FeF4 in R-3 by GGA-PBE → cell volume (hexagonal axes) 652.0 Å³, number of formula units Z 9
NiAs-type MgTe in P63/mmc by WC → unit-cell volume 105.6 Å³, number of formula units Z 2
MgB9N in R-3m by r²SCAN → cell volume (hexagonal axes) 519.4 Å³, number of atoms in the cell 66, volume per atom 7.870 Å³
NiCoGe in I4mm by HSE06 (remark: doubtful: it relaxed to a cell whose proportions differ from the given one's by over 8%) → unit-cell volume 74.70 Å³, number of formula units Z 2
Cu3S2Se in R3m by LDA → unit cell volume (hexagonal axes) 310.1 Å³, number of formula units Z 3
CsK2CeCl6 in R3 by MACE-MPA-0 (machine-learned potential) → unit cell volume (hexagonal axes) 1161 Å³, number of formula units Z 3
hcp Lu by PET-OMat-S (machine-learned potential) → volume of the conventional unit cell 59.02 Å³, number of atoms in the cell 2
chalcopyrite MgSiAs2 by r²SCAN → volume of the unit cell (Z = 4) 374.2 Å³
Sc2Ta4O2Se11 in P-1 by GGA-PBEsol → volume of the conventional unit cell 429.8 Å³, number of atoms in the cell 19
Ba3SrZr2Nb2O12 in R-3 by r²SCAN → unit-cell volume (hexagonal axes) 1788 Å³, number of atoms in the cell 120, volume per atom 14.90 Å³
PdFe4 in C2/m by GGA-PBEsol (remark: doubtful: it relaxed to a cell whose proportions differ from the given one's by over 8%) → unit cell volume 120.4 Å³, number of atoms in the cell 10
rock salt ZrC in Fm-3m by rev-vdW-DF2 → cell volume 103.5 Å³, number of atoms in the cell 8
Ca2Hf3O8 in C2/m by MACE-MPA-0 (machine-learned potential) → volume of the unit cell (26 atoms) 373.8 Å³
KTlCu2Cl6 in R-3 by r2SCAN+rVV10 → conventional cell volume (hexagonal axes, 30 atoms) 799.8 Å³
CuAu-type NbIr by mBEEF → cell volume V (2 atoms) 30.71 Å³, volume per atom 15.36 Å³
C27H22N2O in P-1 by PET-MAD-S 1.6+D3(BJ) (machine-learned potential) → cell volume V (104 atoms) 934.4 Å³
L12 ScAl3 in Pm-3m by LDA → cell volume (4 atoms) 65.56 Å³
Sr6Fe4O13 in Cmmm by r2SCAN+U → unit cell volume 607.2 Å³, number of formula units Z 2, volume per atom 13.20 Å³
Mg2TiHg in P4/mmm by WC → unit cell volume 75.65 Å³, number of formula units Z 1
Hf4RhAu in P4/mmm by MS0 → volume of the unit cell 114.0 Å³, number of formula units Z 1, volume per atom 19.00 Å³
MnNi3CuGa in C2 by r²SCAN → cell volume V (12 atoms) 140.0 Å³
SrIrRhO6 in P312 by r²SCAN → volume of the conventional unit cell (9 atoms) 125.2 Å³, volume per atom 13.91 Å³
Tm4Ni2InGe4 in C2/m by GGA-PBE → unit cell volume 426.8 Å³, number of formula units Z 2
Sc3InS6 in C2/c by r2SCAN+rVV10 → cell volume V (40 atoms) 857.6 Å³